Simulation summary

r2SCAN meta-GGA gives TiIrBe4 in F-43m a ρ of 7.72 g/cm³, an energy relative to the most stable decomposition products of -107 meV/atom, an atomisation energy per atom of 5.13 eV/atom and an electronic density of states at the Fermi level N(E_F) of 0.40 per eV per atom.
r2SCAN meta-GGA gives monoclinic CGeSi2Sn2 in Cm, #8 a ρ of 4.970 g/cm³, a mean NN distance of 2.166 Å, an avg. distance from Ge to its 2 NNs of 2.224 Å and an avg. distance from Sn to its 2 NNs of 2.569 Å.